{"formula": "YAlO₃", "sg": "R3̄c, No. 167", "xc": "GGA-PBEsol", "volume of the unit cell (hexagonal axes) [Å³]": 301.4, "number of formula units Z": 6}
{"formula": "Ti₃Re₂AuHg", "sg": "I4mm, No. 107", "xc": "r²SCAN", "volume of the unit cell (14 atoms) [Å³]": 227.4, "volume per atom [Å³]": 16.24}
{"formula": "LuPS", "sg": "Pnma", "xc": "r²SCAN", "volume of the unit cell (12 atoms) [Å³]": 221.0, "volume per atom [Å³]": 18.42}
{"formula": "Ba₃Eu₂Nb₄O₁₅", "sg": "P3̄m1, No. 164", "xc": "PBE+U", "volume of the unit cell (Z = 1) [Å³]": 348.0, "volume per atom [Å³]": 14.50}
{"formula": "GeS₂", "sg": "C2/c, No. 15", "xc": "r2SCAN+rVV10", "volume of the unit cell [Å³]": 572.9, "number of atoms in the cell": 24}
{"formula": "GaB₃N₃P", "sg": "Pmm2, No. 25", "xc": "rev-vdW-DF2", "volume of the unit cell [Å³]": 94.28, "number of atoms in the cell": 8}
{"formula": "rock-salt InP", "sg": "Fm-3m", "xc": "LDA", "volume of the unit cell [Å³]": 159.4, "number of atoms in the cell": 8, "volume per atom [Å³]": 19.92}
{"formula": "SrCdO₂", "sg": "Pnma, No. 62", "xc": "r²SCAN", "volume of the unit cell [Å³]": 241.8, "number of atoms in the cell": 16, "volume per atom [Å³]": 15.11}
{"formula": "Ti2Ni2GaBi", "sg": "I-42d", "xc": "r²SCAN", "volume of the unit cell [Å³]": 400.8, "number of atoms in the cell": 24}
{"formula": "ZrGeO4", "sg": "Cmmm", "xc": "LDA", "volume of the unit cell (12 atoms) [Å³]": 130.8}
{"formula": "TaRu2RhAl2", "sg": "P4mm", "xc": "HSE", "volume of the unit cell [Å³]": 84.95, "number of formula units Z": 1, "volume per atom [Å³]": 14.16}
{"formula": "CsBiP₂S₆", "sg": "P2₁, No. 4", "xc": "r2SCAN+rVV10", "volume of the unit cell [Å³]": 526.2, "number of atoms in the cell": 20}